Computed values

Q: What does r²SCAN+U give for NaCu6InO8 [Pm-3]?
A: The calculated bandgap is 0.9 eV.

Q: What does optB88-vdW give for BaO3 [Aea2] (under 2.5 GPa pressure)?
A: The calculated bandgap is 2.3 eV.

Task: estimate the HSE06 result for K3NaCd2F9 [P-3m1].
Answer: calculated bandgap 0.0 eV

Task: estimate the G0W0 with spin-orbit coupling result for AgCd2InS4 [Cm].
Answer: calculated bandgap 1.3 eV

Q: What does HSE06 give for C12H16Cl2MnN2O3 [P-1]?
A: The calculated bandgap is 3.8 eV.

Q: What does HSE06 give for AgZn2MnS4 [I-42m]?
A: The calculated bandgap is 0.0 eV.

Task: estimate the HSE06 result for K2PuSe3 [C2/m].
Answer: calculated bandgap 1.3 eV

Task: estimate the HSE06 result for PdCo2PtGe2 [Amm2].
Answer: calculated bandgap 0.0 eV

Q: What does TASK give for Lu2CrO6 [I-42m]?
A: The calculated bandgap is 2.9 eV.

Q: What does WC give for wurtzite magnesium selenide?
A: The calculated bandgap is 2.5 eV.
When MgSe (zinc blende, F-43m) is measured, the band gap is 4.05 eV (300 K).

Q: What does HSE06 give for Tl2UO2S2 [C2/m]?
A: The calculated bandgap is 1.9 eV.

Task: estimate the HSE06 result for Rb4NaLiB2P4 [Cm].
Answer: calculated bandgap 2.4 eV